Computed values

When monoclinic CsRbH4P2 (Pm, monoclinic) is calculated with PBEsol, the lowest zone-centre optic mode frequency (negative when imaginary) is 30.62 cm-1, the orientationally averaged electronic relative permittivity ε_r,∞ is 3.337 and the polarization-averaged long-wavelength refractive index is 1.827.
We ran HSE06 on the monoclinic Ba2Mn2As2O(111) surface (C2/m, monoclinic) (Mn termination above Ba, from the bulk band edges) and found that its surface electron affinity χ is 2.02 eV.
When tetragonal YPt6Zn (P4/mmm, tetragonal) is calculated with r2SCAN, the ε″ (interband, 0.5 eV) is 38, the ε″ (interband, 0.75 eV) is 41, the ε″ (interband, 1 eV) is 40, the ε″ (interband, 1.25 eV) is 37, the ε″ (interband, 1.5 eV) is 31 and the ε″ (interband, 2 eV) is 21.
When the tetragonal CuNOF4(112) surface (I4cm, tetragonal) is calculated with r2SCAN+U+rVV10 (remark: may be polar), the γ_surf is 0.30 J/m^2.
We ran r2SCAN+rVV10 on monoclinic Cs2KTlCl4 (P2/m, monoclinic) and found that its calculated lowest direct bandgap including spin-orbit interaction is 4.11 eV.
When La3InO6 (Ia-3) is calculated with r2SCAN, the bulk modulus is 122 GPa.
We ran r2SCAN on orthorhombic WMoB (Fmmm, orthorhombic) (remark: with spin-orbit coupling) and found that its formation energy ΔE_cp relative to the most competing phases is 53 meV atom⁻¹.
When orthorhombic BaY2GeN4 (Cmcm, orthorhombic) is calculated with r2SCAN, the average frequency weighted by the Ba partial VDOS is 103 cm-1, the average frequency weighted by the Y partial VDOS is 186 cm-1, the average frequency weighted by the Ge partial VDOS is 258 cm-1 and the average frequency weighted by the N partial VDOS is 433 cm-1.
We ran r2SCAN on monoclinic Ca2(BO3)Cl (P21/c, monoclinic) (at 300 kelvin) and found that its lattice thermal conductivity κ_L in the a direction is 4.0 W/m·K, its b-direction phonon thermal conductivity k_ph is 3.9 W/m·K and its κ_ph ∥ c is 3.2 W/m·K.
When tetragonal Ca2AuAg (P4/mmm, tetragonal) is calculated with MACE-MPA-0 (machine-learned potential), the mean atomic volume is 24.9 Å3/atom.
We ran r2SCAN on NbSnSb (Fddd) and found that its reflectance at 450 nm is 52 %, its reflectance at 550 nm is 54 %, its reflectance at 633 nm is 53 % and its reflectance at 650 nm is 52 %.
We ran r2SCAN on monoclinic Bi(SO4)F (C2/m, monoclinic) and found that its electron–LO-phonon coupling constant α_e is 3.84, its electron-polaron binding energy E_b is 198 meV, its effective mass of the electron polaron is 2.0 m_e, its Fröhlich α (holes) is 6.01 and its mean LO phonon frequency ω_LO is 49 meV.